ZrTi4Ga2 (Cmmm) was studied in r2SCAN meta-GGA, where its DOS(EF) equals 0.64 per eV per atom. Within r²SCAN+rVV10, amorphous Ge₂₃Sb₂₃Se₅₄ (remark: a learned potential made the glass) is found to have an average Ge Born effective charge Z* of 2.21 e, an average Sb Born effective charge Z* of 2.24 e and an average Se Born effective charge Z* of -1.89 e. a K₀.₅Ag₀.₅NbO₃/BaTiO₃ heterostructure on SrTiO₃(001) was studied in a dielectric-dependent hybrid + spin-orbit coupling (remark: this method failed a lab check: barrier for electrons), where its CBO (BaTiO₃ relative to K₀.₅Ag₀.₅NbO₃) equals 0.503 eV. Within r2SCAN meta-GGA, amorphous Si₀.₄₉Ta₀.₄₅Al₀.₀₆O₂.₁₉₅ (remark: a learned potential made the glass) is found to have a ΔE_form of -2.935 eV/atom. Within MACE-MPA-0 (machine-learned potential), intermetallic Ti₂WNi (Fm3̄m) (+0.5% uniaxial strain along [001]) is found to have a lowest zone-centre optic mode frequency (negative when imaginary) of 174.7 cm-1. Within r2SCAN meta-GGA, AgZnRuF6 (P-31c) is found to have an n-type DOS effective mass of 8.6 mₑ, a 300 K effective density of conduction-band states NC of 6.3e+20 per cm³, an energy separation to the next conduction band of the same spin of 1.25 eV, a hole effective mass mh* of 22 mₑ, a density-of-states mass md* for holes of 22 mₑ and an effective DOS Nv (T = 300 K) of 2.6e+21 per cm³. C16H22O10Pb2 (P-1) was studied in r²SCAN+rVV10, where its ΔHf equals -0.56 eV/atom. Within HSE06 + spin-orbit coupling, holes in AsBi₂S₂ (C2/m) is found to have a Seebeck coefficient at 900 K and a carrier concentration of 1e+18 cm⁻³ of -26 μV K⁻¹, a Seebeck coefficient at 900 K and a carrier concentration of 1e+19 cm⁻³ of 17 μV K⁻¹ and a Seebeck coefficient at 900 K and a carrier concentration of 1e+20 cm⁻³ of 110 μV K⁻¹.